r²SCAN+rVV10 run on BiAgCa2 (Fm-3m, #225) finished: unit cell volume (Z = 4) = 437.0 Å³
PET-MAD-S 1.6 (machine-learned potential) run on Mg2KCsSb2 (P4mm, #99) finished: volume of the conventional unit cell (6 atoms) = 207.2 Å³, volume per atom = 34.53 Å³
optB88-vdW run on Cr2InScO8 (P-3m1, #164) finished: unit cell volume = 192.9 Å³, number of atoms in the cell = 12
LDA run on Hg2Cd2S3Se (Amm2, #38) finished: unit-cell volume = 405.8 Å³, number of formula units Z = 2
r²SCAN+rVV10 run on WPtS2Se2 (C2/m) finished: cell volume = 243.5 Å³, number of formula units Z = 2
r²SCAN+U run on MnFeVO6 (P21) finished: conventional cell volume (Z = 2) = 176.4 Å³
HSE06+D3 run on C6H18Cl4P2Si (P21/c, #14) finished: cell volume = 687.1 Å³, number of atoms in the cell = 62
LAK run on MoTi (Cmmm, #65) finished: unit cell volume = 66.58 Å³, number of formula units Z = 2, volume per atom = 16.65 Å³